Simulation summary

Within r²SCAN, Ni₃FeS₄ (P4̄3m, No. 215) is found to have a unit-cell volume of 136.4 Å³ and a number of formula units Z of 1. Within PBE, Sc4InN5 (Immm) is found to have a unit-cell volume (20 atoms) of 235.0 Å³ and a volume per atom of 11.75 Å³.